[HSE03] ScHI2 in R3m, +3% shear strain between [1-100] and [0001]: calculated band gap = 2.71 eV
[hybrid DFT (HSE06)] CsF2NbO5W in P1: calculated band gap = 4.19 eV
[DFT (r2SCAN)] AuSn2 in Pnnm: calculated band gap = 0.00 eV; vs observed: AuSn2 (Pbca): band gap = 0 eV (a metal, no gap)
[DFT (r2SCAN)] F6MgRh in P312: calculated band gap = 0.40 eV
[DFT (r2SCAN)] As2KRh2 in I4/mmm: calculated band gap = 0.00 eV
[hybrid DFT (HSE06)] K4La3CeS8 in R-3m: calculated band gap = 3.05 eV
[hybrid DFT (HSE06)] Ga2I3 in P21/c: calculated band gap = 3.00 eV
[MS0] AuBiCs3Rb2Sb in R3m: calculated band gap = 1.08 eV
[optPBE-vdW] CuORb in I4/mmm: calculated band gap = 1.23 eV
[hybrid DFT (HSE06)] MgPt2Sb2Ti in I-42d: calculated band gap = 1.05 eV
[DFT (r2SCAN)] CeNi2Sn2 in I4/mmm: calculated band gap = 0.00 eV; vs observed: CeNi2Sn2 (CaBe2Ge2 type, P4/nmm): band gap = 0 eV (a metal, no gap)
[r2SCAN+D3(BJ)-ATM] Sc3Ti3Ru2Al4 in I4/mmm, +4.5% shear strain between [100] and [001]: calculated band gap = 0.00 eV
[DFT (LDA)] CdCs2SSe in Ima2: calculated band gap = 2.07 eV
[hybrid DFT (HSE06)] Cu4InRe in F-43m: calculated band gap = 0.00 eV
[hybrid DFT (HSE06)] AlBiCa2O6 in I4/m: calculated band gap = 3.05 eV
[hybrid DFT (HSE06)] Al2Cu2SSeTe2 in C2, ε = +3% along [010], all other strain components zero: calculated band gap = 1.77 eV
[DFT (r2SCAN)] GeNi15Si4 in P4/mmm: calculated band gap = 0.00 eV
[DFT (r2SCAN)] PbSb4SnZn2 in I-4, external pressure of 3 GPa: calculated band gap = 0.00 eV
[PBEsol+DMFT] Co2NZr8 in C2/m, +1.2% axial strain in the [010] direction: calculated band gap = 0.00 eV
[r2SCAN+rVV10] Sr2MgAg3Bi4 in P-4m2: calculated band gap = 0.00 eV
[hybrid DFT (HSE06)] Ac2HgO4 in C2/m: calculated band gap = 3.54 eV
[CAM-B3LYP+SOC] In2Ga2AlN5 in R3m: calculated band gap = 4.63 eV
[r2SCAN+rVV10] BeHg4Te5 in I-4: calculated band gap = 0.27 eV
[r2SCAN+rVV10] HfTe3 in P21/m: calculated band gap = 0.00 eV